DFT results

| Crystal | Space group | Case | Functional | Remark | Result |
|---|---|---|---|---|---|
| CuAl₀.₅Ga₀.₅Se₂ | I4̄2d, no. 122 | substitutionally disordered alloy | DFT-r2SCAN | - | mixing enthalpy ΔH_mix 0.7 meV atom⁻¹; ΔH_mix/[x(1 − x)] 0.012 eV per shared site; mass per unit volume 5.16 g/cm^3; departure of the cell volume from Vegard's law (positive if larger) 0.0 % |
| V3Ge0.5Al0.5 | Pm-3n | random alloy | DFT-r2SCAN | - | mixing enthalpy ΔH_mix 2.1 meV atom⁻¹; ΔH_mix/[x(1 − x)] 0.033 eV per shared site; net spin magnetic moment per atom 0.00 μ_B/atom; mass per unit volume 6.14 g/cm^3; departure of the cell volume from Vegard's law (positive if larger) -0.2 % |
| Mg₂Ge₀.₁₁₄Si₀.₈₈₆ | Fm3̄m, no. 225 | substitutionally disordered alloy | DFT-r2SCAN | - | mixing enthalpy ΔH_mix 0.0 meV atom⁻¹; ΔH_mix/[x(1 − x)] 0.000 eV per shared site; mass per unit volume 2.13 g/cm^3; departure of the cell volume from Vegard's law (positive if larger) 0.0 % |
| MoSe1.5S0.5 | P63/mmc | random alloy | r2SCAN+rVV10 | - | mixing enthalpy ΔH_mix 1.4 meV atom⁻¹; ΔH_mix/[x(1 − x)] 0.011 eV per shared site; mass per unit volume 6.36 g/cm^3; departure of the cell volume from Vegard's law (positive if larger) 0.4 % |
| LuNb₀.₆₅Ta₀.₃₅O₄ | C2/c, no. 15 | substitutionally disordered alloy | DFT-r2SCAN | - | mixing enthalpy ΔH_mix 0.3 meV atom⁻¹; ΔH_mix/[x(1 − x)] 0.008 eV per shared site; mass per unit volume 8.47 g/cm^3; departure of the cell volume from Vegard's law (positive if larger) 0.0 % |
| Zr0.257Po0.743O2 | Fm-3m | random alloy | DFT-r2SCAN | The cell didn't keep the structure that is given, since its atoms moved up to 0.9 Å from their sites, so its values are those of a distorted form | mixing enthalpy ΔH_mix -16.9 meV atom⁻¹; ΔH_mix/[x(1 − x)] -0.265 eV per shared site; mass per unit volume 8.54 g/cm^3; departure of the cell volume from Vegard's law (positive if larger) 6.5 % |
| Ni0.75Fe0.25WO4 | P2/c | random alloy | r2SCAN+U | - | mixing enthalpy ΔH_mix 1.3 meV atom⁻¹; ΔH_mix/[x(1 − x)] 0.041 eV per shared site; net spin magnetic moment per atom 0.00 μ_B/atom; mass per unit volume 7.81 g/cm^3; departure of the cell volume from Vegard's law (positive if larger) -0.1 % |
| Ge₀.₉₂₉Hf₀.₀₇₁O₂ | P4₂/mnm, no. 136 | substitutionally disordered alloy | DFT-r2SCAN | - | mixing enthalpy ΔH_mix 24.5 meV atom⁻¹; ΔH_mix/[x(1 − x)] 1.107 eV per shared site; mass per unit volume 6.51 g/cm^3; departure of the cell volume from Vegard's law (positive if larger) 0.3 % |
| WS1.872O0.128 | R3m | random alloy | r2SCAN+rVV10 | - | mixing enthalpy ΔH_mix 15.5 meV atom⁻¹; ΔH_mix/[x(1 − x)] 0.389 eV per shared site; mass per unit volume 7.62 g/cm^3; departure of the cell volume from Vegard's law (positive if larger) 1.4 % |
| Gd₀.₃₇₅Y₀.₆₂₅AlO₃ | Pnma, no. 62 | substitutionally disordered alloy | DFT-r2SCAN | - | mixing enthalpy ΔH_mix 1.6 meV atom⁻¹; ΔH_mix/[x(1 − x)] 0.035 eV per shared site; mass per unit volume 6.14 g/cm^3; departure of the cell volume from Vegard's law (positive if larger) 0.0 % |
| YV0.625Al0.375O3 | Pnma | random alloy | r2SCAN+U | - | mixing enthalpy ΔH_mix 9.3 meV atom⁻¹; ΔH_mix/[x(1 − x)] 0.199 eV per shared site; net spin magnetic moment per atom 0.25 μ_B/atom; mass per unit volume 5.45 g/cm^3; departure of the cell volume from Vegard's law (positive if larger) 0.3 % |
| Sb₁.₅In₀.₅S₃ | Pnma, no. 62 | substitutionally disordered alloy | r2SCAN+rVV10 | The cell didn't keep the structure that is given, since its atoms moved up to 1.0 Å from their sites, the atoms of one kind of site moved 0.91 Å together and it was strained by 12%, so its values are those of a distorted form | mixing enthalpy ΔH_mix 11.5 meV atom⁻¹; ΔH_mix/[x(1 − x)] 0.153 eV per shared site; mass per unit volume 4.55 g/cm^3; departure of the cell volume from Vegard's law (positive if larger) 0.3 % |
| La₃NiRh₃Ge₄ | Immm, no. 71 | substitutionally disordered alloy | DFT-r2SCAN | - | mixing enthalpy ΔH_mix 6.4 meV atom⁻¹; ΔH_mix/[x(1 − x)] 0.094 eV per shared site; mass per unit volume 8.03 g/cm^3; departure of the cell volume from Vegard's law (positive if larger) 0.0 % |
| LaTi₀.₅Rh₀.₅O₃ | Pnma, no. 62 | substitutionally disordered alloy | r2SCAN+U | - | mixing enthalpy ΔH_mix -32.8 meV atom⁻¹; ΔH_mix/[x(1 − x)] -0.656 eV per shared site; net spin magnetic moment per atom 0.00 μ_B/atom; mass per unit volume 6.81 g/cm^3; departure of the cell volume from Vegard's law (positive if larger) 1.7 % |
| Ba0.2Ca1.8CuO3 | Immm | random alloy | DFT-r2SCAN | - | mixing enthalpy ΔH_mix 27.5 meV atom⁻¹; ΔH_mix/[x(1 − x)] 0.918 eV per shared site; net spin magnetic moment per atom 0.00 μ_B/atom; mass per unit volume 4.53 g/cm^3; departure of the cell volume from Vegard's law (positive if larger) 0.6 % |
| Nb₁.₅Ti₁.₅B₄ | Immm, no. 71 | substitutionally disordered alloy | DFT-r2SCAN | - | mixing enthalpy ΔH_mix -37.1 meV atom⁻¹; ΔH_mix/[x(1 − x)] -0.346 eV per shared site; mass per unit volume 6.00 g/cm^3; departure of the cell volume from Vegard's law (positive if larger) 0.0 % |
| Ca₀.₈₇₅La₀.₁₂₅VO₃ | Pnma, no. 62 | substitutionally disordered alloy | r2SCAN+U | - | mixing enthalpy ΔH_mix -7.5 meV atom⁻¹; ΔH_mix/[x(1 − x)] -0.343 eV per shared site; net spin magnetic moment per atom 0.00 μ_B/atom; mass per unit volume 4.60 g/cm^3; departure of the cell volume from Vegard's law (positive if larger) 0.0 % |
| SnO1.958Te0.042 | P42/mnm | random alloy | DFT-r2SCAN | - | mixing enthalpy ΔH_mix 73.8 meV atom⁻¹; ΔH_mix/[x(1 − x)] 5.425 eV per shared site; mass per unit volume 6.91 g/cm^3; departure of the cell volume from Vegard's law (positive if larger) 0.3 % |
| GdV₀.₆₂₅Ga₀.₃₇₅O₃ | Pnma, no. 62 | substitutionally disordered alloy | r2SCAN+U | - | mixing enthalpy ΔH_mix 1.9 meV atom⁻¹; ΔH_mix/[x(1 − x)] 0.041 eV per shared site; net spin magnetic moment per atom 1.15 μ_B/atom; mass per unit volume 7.65 g/cm^3; departure of the cell volume from Vegard's law (positive if larger) 0.1 % |
| Sc₁.₉₃₈Al₀.₀₆₂Te₃ | Fddd, no. 70 | substitutionally disordered alloy | r2SCAN+rVV10 | - | mixing enthalpy ΔH_mix 4.8 meV atom⁻¹; ΔH_mix/[x(1 − x)] 0.396 eV per shared site; mass per unit volume 5.28 g/cm^3; departure of the cell volume from Vegard's law (positive if larger) 0.0 % |
| Nb₀.₂₅V₀.₇₅As₂ | C2/m, no. 12 | substitutionally disordered alloy | DFT-r2SCAN | - | mixing enthalpy ΔH_mix 14.9 meV atom⁻¹; ΔH_mix/[x(1 − x)] 0.238 eV per shared site; mass per unit volume 7.05 g/cm^3; departure of the cell volume from Vegard's law (positive if larger) 0.3 % |
| Y₀.₃₇₅Bi₀.₆₂₅VO₄ | I4₁/amd, no. 141 | substitutionally disordered alloy | DFT-r2SCAN | - | mixing enthalpy ΔH_mix 2.9 meV atom⁻¹; ΔH_mix/[x(1 − x)] 0.074 eV per shared site; mass per unit volume 5.54 g/cm^3; departure of the cell volume from Vegard's law (positive if larger) 0.0 % |
| B₀.₉₃₃Ga₀.₀₆₇P | P6₃mc, no. 186 | substitutionally disordered alloy | DFT-r2SCAN | - | mixing enthalpy ΔH_mix 58.9 meV atom⁻¹; ΔH_mix/[x(1 − x)] 1.893 eV per shared site; mass per unit volume 3.12 g/cm^3; departure of the cell volume from Vegard's law (positive if larger) 0.1 % |
| Ni₀.₂₅Mg₀.₇₅O | Fm3̄m, no. 225 | substitutionally disordered alloy | r2SCAN+U | - | mixing enthalpy ΔH_mix -6.3 meV atom⁻¹; ΔH_mix/[x(1 − x)] -0.067 eV per shared site; mass per unit volume 4.39 g/cm^3; departure of the cell volume from Vegard's law (positive if larger) -0.1 % |